DFT results

When La2IrI (P-3m1, #164) is calculated with r2SCAN+rVV10, the E_form is -1.17 eV/atom.

When ZnIn2S4 (P-3m1, #164) is calculated with r2SCAN+rVV10, the D_calc is 4.35 g/cm^3 and the cohesive energy of the solid is 3.48 eV/atom. Measurements on ZnIn2S4 ((III)a layered polytype, R3m) find a density of 4.38 g/cm³.

We ran HSE06 hybrid DFT on LaCoGe (P4/nmm, #129) and found that its calculated energy gap is 0.00 eV.

When KCaAs (P-6m2) is calculated with r2SCAN+rVV10, the E_form is -0.76 eV/atom.

When MgTe2 (P63/mmc, #194) is calculated with DFT (PBEsol), the near-Fermi-level density of states (DOS, window half-width ≈ 0.2 eV) is 0.180 states/eV per atom.

When ScAlN2 (P4/mmm, #123) (-1% [110] uniaxial strain) is calculated with DFT (PBEsol), the hole conductivity effective mass (directional harmonic mean) is 0.264 m_0, the Hill shear modulus is 180.9 GPa, the Hill Young's modulus EH is 430.5 GPa, the total energy per atom referenced to zero strain is 1.224 meV atom⁻¹ and the uniaxial tensile stress (negative in compression) is -3.868 GPa.

We ran DFT (PBE) on the (11-20) surface of RuNiSi4 (R-3m) (3.9 Å film) (remark: doubtful: it includes the strain energy of another functional's geometry) and found that its E_surf is 1.25 J m-2.

We ran r2SCAN+U on TlMo2F7 (Fm-3m, #225) and found that its E_form is -2.34 eV/atom.

When ScCuZnP2 (P3m1) is calculated with r2SCAN+rVV10, the D_calc is 4.87 g/cm^3, the formation energy ΔEcp relative to the most competing phases is -23 meV atom⁻¹ and the cohesive energy of the solid is 4.25 eV/atom.

We ran DFT (PBEsol) on Ga2PAs (P3m1) and found that its elastic stiffness c33 is 170.7 GPa, its elastic stiffness c44 is 38.30 GPa, its Poisson's ratio (Voigt–Reuss–Hill average) is 0.243, its empirically estimated Vickers hardness is 7.134 GPa, its polycrystalline P-wave velocity is 5.404 km/s and its isotropic aggregate VS is 3.147 km/s.

When AgGaTe2 (I-42d, #122) is calculated with r2SCAN+rVV10 (remark: doubtful: it includes the strain energy of another functional's geometry), the E_form is -0.30 eV/atom. When AgGaTe2 (I-42d) is measured, the formation enthalpy is -140.2 kJ/mol, or -0.3633 eV/atom.

We ran r2SCAN meta-GGA on BaSrTaMoO6 (P63/mmc, #194) and found that its calculated lowest direct bandgap is 0.80 eV.